First-principles data

We ran r²SCAN on CaBi2O6 (P42/mnm) and found that its 50 K vibrational entropy is 16.2 J/(mol K), its 100 K vibrational entropy is 54.9 J/(mol K), its 200 K vibrational entropy is 134.1 J/(mol K), its 298 K vibrational entropy is 199.8 J/(mol K), its 600 K vibrational entropy is 338.4 J/(mol K) and its 1000 K vibrational entropy is 449.1 J/(mol K).
When Al$_{4}$SnS$_{7}$ (Pmn2$_{1}$) is calculated with r²SCAN, the 50 K vibrational entropy is 34 J/(mol K), the 100 K vibrational entropy is 100 J/(mol K), the 200 K vibrational entropy is 222 J/(mol K), the 298 K vibrational entropy is 317 J/(mol K), the 600 K vibrational entropy is 508 J/(mol K) and the 1000 K vibrational entropy is 656 J/(mol K).
When AlO3Ti (R-3) (+0.5% equibiaxial strain in (0001)) is calculated with PBEsol+DMFT, the coefficient of the T-linear term in the electronic heat capacity is 24.485 mJ/(mol K²).
When Ca$_{3}$Pt$_{5}$Al$_{6}$ (Pmmn) is calculated with r²SCAN, the E_above_hull is 18 meV/atom, the cohesive energy per atom is 5.06 eV/atom, the density of states at the Fermi energy is 0.43 per eV per atom, the Sommerfeld parameter γ from the bare DOS at E$_{F}$ is 14.1 mJ/(mol K²), the density is 8.22 g/cm³ and the formation energy per atom including spin-orbit coupling is -1.028 eV/atom.
When TaNi$_{4}$ (R-3m) is calculated with PBEsol+DMFT, the coefficient of the T-linear term in the electronic heat capacity is 49.695 mJ/(mol K²).
When ZrOSe (P4/nmm) is calculated with r²SCAN, the third-law entropy at 298.15 K is 72.27 J/(mol K).
When MgRuCuGa (Pmmm) is calculated with r²SCAN, the E_above_hull is 37 meV/atom, the cohesive energy per atom is 3.90 eV/atom, the density of states at the Fermi energy is 0.33 per eV per atom, the Sommerfeld parameter γ from the bare DOS at E$_{F}$ is 3.12 mJ/(mol K²) and the density is 7.78 g/cm³.
We ran r²SCAN on GdPtGe (Pnma) and found that its E_above_hull is 14 meV/atom, its cohesive energy per atom is 5.70 eV/atom, its density of states at the Fermi energy is 0.44 per eV per atom, its Sommerfeld parameter γ from the bare DOS at E$_{F}$ is 3.12 mJ/(mol K²), its density is 11.89 g/cm³ and its formation energy per atom including spin-orbit coupling is -1.161 eV/atom.